Simulation summary

## IrO2 in P-3m1
r²SCAN results
width of the clear window above the lowest plasmon: 0.00 eV
width of the hyperbolic range of photon energy: 1.42 eV
chroma C*: 27
lightness L*: 44
redness a*: 27
yellowness b*: -4